Within r2SCAN with HSE06 band edges, a Cu dopant on a Zn site in 4H-zinc monosulfide (on the 2b lattice site, (x, y, z) = (1/3, 2/3, 0.25)) (remark: further charges may be stable) is found to have a zero-phonon energy for electron capture at a centre of charge 0 of 2.25 eV, a Franck–Condon relaxation energy on electron trapping by the 0 charge state of 0.24 eV, a mean phonon energy ħω for electron capture at q = 0 of 30 meV, a lower bound to the Huang-Rhys S factor for electron capture at a centre in charge state 0 of 7.9, a classical electron capture barrier ΔE_b (initial charge 0) of 4.29 eV and a PL band maximum ħω_max for radiative capture of a CBM electron in charge state 0 of 2.01 eV. Within hybrid DFT (HSE06), ScAl3N4 in Cm, no. 8 is found to have a high-frequency dielectric constant ε_∞ of 4.63, a refractive index n of 2.15, a birefringence magnitude of 0.049, a sub-bandgap reflectance of 0.134 and an electronic polarisability of 11.9 Å³ per formula unit. Ni3Bi2S2 in C2/m, no. 12 was studied in DFT (r2SCAN), where its reflectance at 450 nm equals 50 %, its reflectance at 550 nm equals 50 %, its reflectance at 633 nm equals 52 % and its reflectance at 650 nm equals 53 %. elemental sulfur in C2/m, no. 12 was studied in r2SCAN+D3(BJ), where its distance from sulfur to the closest atom in its first coordination shell equals 1.872 Å and its maximum first-shell S–neighbour separation r_max equals 1.876 Å. Within r2SCAN+U, Sr7PbCu16O24 in Pmmm, no. 47 (remark: without LO-TO splitting) is found to have a highest phonon wavenumber at q = 0 (without LO–TO splitting) of 647 cm-1. Within DFT (r2SCAN), CaAl2Te4 in I422, no. 97 is found to have a volume per atom of 32.1 Å3/atom. Within r2SCAN+rVV10, Y4TeSe3 in Pm-3m, no. 221 is found to have an unscreened free-carrier plasma energy ħω_p of 6.02 eV, a lowest plasmon energy ħω_pl of 2.67 eV, an above-plasmon transparency window width of 0.00 eV, a localised surface plasmon Q factor (−ε_1/ε_2) for 633 nm light of 2.2, a solar absorptance of an opaque sample of 32 % and a light transmittance τ_v of a 10 nm layer of 77 %. Within r2SCAN+rVV10 with HSE06 band edges, a Sb dopant on a Te site in CsNaTe in P4/nmm, no. 129 is found to have a FWHM at room temperature of the luminescence from hole capture by a centre of charge -1 of 0.35 eV. Within DFT (r2SCAN), a (11-23) slab of YAB (yttrium aluminium borate) in R32, no. 155 (terminated by 3 O over B, from the bulk band edges) is found to have an E_vac − E_CBM of 1.47 eV. K3CmO3 in Imma, no. 74 was studied in DFT (r2SCAN), where its volume per atom equals 20.8 Å3/atom. Within r2SCAN+rVV10 with HSE06 band edges, Ibam Ba2ZnAs2(110) on P-6m2 GaSe(0001) is found to have a valence band offset ΔE_v (positive if lower in the substrate) of 1.50 eV and a conduction band offset ΔE_c (positive if lower in the substrate) of 0.84 eV. wolframite-type scandium orthoniobate in P2/c, no. 13 was studied in Boltzmann equation in r2SCAN, where its fraction of the phonon thermal conductivity carried by interband tunneling at room temperature (r2SCAN BTE) equals 6.05 %, its lattice thermal conductivity anisotropy ratio κ_max/κ_min at room temperature (BTE, r2SCAN) equals 1.83, its lowest principal lattice thermal conductivity at room temperature from the phonon Boltzmann equation with r2SCAN force constants equals 5.70 W/m-K, its r2SCAN Boltzmann-equation mean phonon linewidth relative to frequency at room temperature equals 1.86 % and its r2SCAN direction-averaged lattice thermal conductivity κ_L at room temperature equals 8.32 W/m-K. manganese metastannate in R-3c, no. 167 was studied in r2SCAN+U, where its valence-band hole effective mass within the ab plane equals 2.0 m_0. BaAsO3 in P1 was studied in DFT (r2SCAN), where its average Bader volume of Ba equals 25.9 Å³, its average Bader volume of As equals 14.8 Å³ and its average Bader volume of O equals 17.2 Å³. Within DFT-PBEsol, Mg2CuAs2O8 (001) in P-1, no. 2 (6.2 Å thick) is found to have an E_vac − E_CBM of 6.23 eV. CdGa4As4S in R3m, no. 160 was studied in DFT (r2SCAN), where its modulus of elasticity in shear equals 39.7 GPa, its E equals 100 GPa, its Poisson's coefficient ν equals 0.26, its density ρ equals 5.17 g cm⁻³, its bulk modulus equals 69.6 GPa and its A^U equals 0.55. Within r2SCAN+rVV10, C2H10CdCl4N2 in P21/c is found to have a nitrogen 2p occupation number per atom of 3.9, an occupied N 2p band center relative to the valence band maximum of -7.37 eV, a hydrogen 1s occupation number per atom of 0.5, an occupied H 1s band center relative to the valence band maximum of -6.15 eV, a cadmium 4d occupation number per atom of 10 and an occupied Cd 4d band center relative to the valence band maximum of -6.54 eV. Na6CoSe4 in P63mc, no. 186 was studied in DFT (r2SCAN), where its sodium phonon band centre equals 149 cm-1, its cobalt phonon band centre equals 168 cm-1 and its selenium phonon band centre equals 116 cm-1. Within DFT (r2SCAN), NaMg4V3O12 in I-42d, no. 122 is found to have a stiffness coefficient c11 of 210 GPa, a stiffness coefficient c12 of 93.9 GPa, a stiffness coefficient c13 of 80.8 GPa, a stiffness coefficient c33 of 149 GPa, a stiffness coefficient c44 of 61.5 GPa and a stiffness coefficient c66 of 65.2 GPa. Interstitial H in inverse spinel magnesium orthostannate in Imma, no. 74 (at the defect's most favorable μ limit) was studied in r2SCAN with HSE06 band edges (remark: further charges may be stable), where its formation energy (charge +1, Fermi level at VBM) equals -1.96 eV and its formation energy (charge -1, Fermi level at VBM) equals 7.16 eV. arsenious sulfide in Ia-3, no. 206 was studied in r2SCAN+rVV10, without spin-orbit coupling, averaged at 300 K, over all directions, where its direction-averaged hole mass equals 3.08 m_0. Within HSE06+SOC, the junction between AlxGa1−xP (x = 0.6875) and gallium phosphide on GaP(110) is found to have a conduction band offset ΔE_c (positive if lower in the first layer) of 0.419 eV, a valence band offset ΔE_v (positive if lower in the second layer) of -0.395 eV, a calculated energy gap of the first layer of 2.195 eV and a calculated energy gap of the second layer of 2.218 eV. PtTe in Cmcm, no. 63 was studied in DFT (r2SCAN), where its 400–700 nm absorption cross section per volume of a sphere in water in the small-particle limit equals 17 μm²/μm³ and its 700–1350 nm absorption cross section per volume of a sphere in water in the small-particle limit equals 5.0 μm²/μm³. Pt2SeS3 in C2/m, no. 12 (calculated at 300 K) was studied in r2SCAN+rVV10, where its lattice thermal conductivity along the a axis equals 38 W/m-K, its κ_L,b equals 110 W/m-K and its κ_ph ∥ c equals 82 W/m-K.